Crystal  Symmetry  Method  Remark  Result
CuAu-I AlInAs2  -  PBE+D3  -  conventional cell volume (4 atoms) 104.9 Å³
ZrTiNbAu intermetallic  P4mm, #99  PBEsol  -  cell volume V 71.85 Å³; number of atoms in the cell 4; volume per atom 17.96 Å³
WFe5 intermetallic  P-62m, #189  r²SCAN  doubtful  cell volume V 65.69 Å³; number of formula units Z 1
ZnPbPAs  R3m, #160  HSE06  -  volume of the conventional unit cell (hexagonal axes, 12 atoms) 304.2 Å³
zinc indium tin antimonide (ZnIn2SnSb4)  I-42m, #121  HSE06+D3  -  unit cell volume 507.8 Å³; number of atoms in the cell 16; volume per atom 31.74 Å³
potassium copper bromide (K2CuBr)  Cmcm, #63  SG4  -  unit cell volume 561.3 Å³; number of formula units Z 4
Ni2W2Si3Ge  P4mm, #99  HSE06  -  cell volume V 104.1 Å³; number of atoms in the cell 8
Ac2WMoN6  P4mm  r²SCAN  -  unit cell volume 137.0 Å³; number of formula units Z 1
HfSiC2  P6_3mc, #186  r²SCAN  -  unit-cell volume 105.6 Å³; number of formula units Z 2; volume per atom 13.20 Å³
potassium lithium antimonide (K5LiSb2)  R-3m, #166  optB88-vdW  -  unit cell volume (hexagonal axes, 24 atoms) 894.3 Å³
CaLa2Ni4Al2  C2/m  r²SCAN  -  cell volume 352.3 Å³; number of formula units Z 2; volume per atom 19.57 Å³
FeSbO4  C2, #5  PBEsol  -  cell volume (12 atoms) 259.1 Å³